Heusler SnMnRh₂, interchange of one Mn atom and one Sn atom, charge: 0
functional: r2SCAN meta-GGA
energy required to interchange two atoms on nearby lattice sites: 1.26 eV

kyanite (Al₂SiO₅), interchange of one Al atom and one Si atom, charge: 0
functional: r2SCAN meta-GGA
energy required to interchange two atoms on nearby lattice sites: 1.45 eV

Zr4TaN4 [I4/m], Ta and Zr on each other's sites, charge: 0
functional: r2SCAN meta-GGA
energy required to interchange two atoms on nearby lattice sites: 0.73 eV

LaCrO4 [P21/c], Cr and La on each other's sites, charge: 0
functional: r²SCAN+U
remark: ends as another defect, in which an exchanged atom lies far from the site that it was given
energy required to interchange two atoms on nearby lattice sites: 3.79 eV

GeSiS4 [I-4], Ge and Si on each other's sites, charge: 0
functional: r2SCAN meta-GGA
energy required to interchange two atoms on nearby lattice sites: 0.06 eV

Zn₇MgSe₈ [F-43m, no. 216], interchange of one Mg atom and one Zn atom, charge: 0
functional: r2SCAN meta-GGA
energy required to interchange two atoms on nearby lattice sites: -0.09 eV

Fe₂B₇ [Pbam, no. 55], interchange of one B atom and one Fe atom, charge: 0
functional: r2SCAN meta-GGA
energy required to interchange two atoms on nearby lattice sites: 2.89 eV